- NaSi (C2/c), N on Si's site, site 8f at 0.06 0.2 0.69: r2SCAN with HSE06 band edges charge-state transition level (+/−) referenced to the VBM 1.21 eV, charge-state transition level (+/−) under the CBM 0.47 eV
- monoclinic InSe (C2/m), Sb-for-Se substitution (Sb(Se)): r2SCAN+rVV10 with HSE06 band edges (remark: further charges may be stable) charge-state transition level (3+/+) referenced to the VBM 0.04 eV, charge-state transition level (3+/+) under the CBM 1.54 eV, charge-state transition level (+/−) referenced to the VBM 0.32 eV, charge-state transition level (+/−) under the CBM 1.26 eV